DFT results

formula	space group	method	result
K4RuO5 (potassium ruthenium oxide)	C2	r²SCAN	me*[010] 5.3 m_e
Na2BeH4 (sodium beryllium hydride)	Pnma	r²SCAN	me* along a 0.55 m_e; me*[001] 0.59 m_e; me*[010] 0.81 m_e
CuScSnSe3	P21/m	r²SCAN	me*[010] 0.46 m_e; electron effective mass me* at 17° to [10−1] 1.0 m_e; electron effective mass me* at 13° to [101] 1.8 m_e
BaAgScSe3 (barium silver scandium selenide)	Cmcm	r2SCAN+rVV10	me* along a 0.45 m_e; me*[010] 1.6 m_e; me*[001] 1.7 m_e
Cs4KPu3O12	Immm	r²SCAN	me*[001] 2.8 m_e; me* along a 2.9 m_e; me*[010] 3.1 m_e
Ag2HgGeTe2Se2	C2	r2SCAN+rVV10	electron m* at 23° relative to the a–b plane normal 0.088 m_e; me*[010] 0.12 m_e; effective mass of electrons at an angle of 23° to the crystallographic a axis 0.14 m_e
Sr6YCr(BO3)6	R-3	r2SCAN+U	electron effective mass in the ab plane 8.4 m_e; me*[001] 16 m_e
Ba2CoRuO6	C2/m	r2SCAN+U	me*[010] 15 m_e
BiRhF6 (bismuth rhodium fluoride)	R-3	r²SCAN	electron effective mass in the ab plane 1.1 m_e; me*[001] 1.2 m_e
potassium hexachloroniobate(IV)	P4/mnc	r2SCAN+rVV10	electron effective mass in the ab plane 3.4 m_e; me*[001] 2.5 m_e
SiSb2	Pbam	r2SCAN+rVV10	me*[001] 0.35 m_e; me* along a 0.39 m_e; me*[010] 0.43 m_e
TlMgIO6	P312	r²SCAN	electron effective mass in the ab plane 0.26 m_e; me*[001] 0.22 m_e
Rb3IO5	Cmcm	r²SCAN	me* along a 0.59 m_e; me*[001] 0.64 m_e; me*[010] 0.65 m_e
Ba4PHS2	Imma	r2SCAN+rVV10	me*[010] 0.49 m_e; me* along a 0.51 m_e; me*[001] 0.81 m_e
ordered MgI0.5Br1.5	P-3m1	r2SCAN+rVV10	electron effective mass in the ab plane 0.28 m_e; me*[001] 0.34 m_e
SrCuPuS3 (strontium copper plutonium sulfide)	Cmcm	r²SCAN	me*[001] 2.1 m_e; me* along a 8.7 m_e